Calculated properties

DFT-r2SCAN predicts that Y2CrZnC in P4/mmm has a free-carrier plasma frequency of 2.94 eV, an rms band velocity at the Fermi level of 4.66 ×10⁵ m/s, an interconnect figure of merit ρλ of 27.6 ×10⁻¹⁶ Ω m², a minimum plasma frequency of 2.72 eV, a max. plasma freq. of 3.35 eV and a ρ0λ along the best axis of 21.5 ×10⁻¹⁶ Ω m². DFT-r2SCAN gives Sc3TaRh4 in P4/mmm a free-carrier plasma frequency of 4.38 eV, an rms band velocity at the Fermi level of 4.65 ×10⁵ m/s, an interconnect figure of merit ρλ of 12.6 ×10⁻¹⁶ Ω m², a minimum plasma frequency of 3.88 eV, a max. plasma freq. of 5.23 eV and a ρ0λ along the best axis of 9.71 ×10⁻¹⁶ Ω m². DFT-r2SCAN gives Hf3RuAl3Si2 in P-62m a free-carrier plasma frequency of 2.99 eV, an rms band velocity at the Fermi level of 3.20 ×10⁵ m/s, an interconnect figure of merit ρλ of 21.3 ×10⁻¹⁶ Ω m², a minimum plasma frequency of 2.94 eV, a max. plasma freq. of 3.01 eV and a ρ0λ along the best axis of 17.2 ×10⁻¹⁶ Ω m². DFT-r2SCAN gives VNiRhGa in I-4m2 a free-carrier plasma frequency of 3.05 eV, an rms band velocity at the Fermi level of 3.54 ×10⁵ m/s, an interconnect figure of merit ρλ of 20.6 ×10⁻¹⁶ Ω m², a minimum plasma frequency of 2.44 eV, a max. plasma freq. of 3.31 eV and a ρ0λ along the best axis of 17.8 ×10⁻¹⁶ Ω m².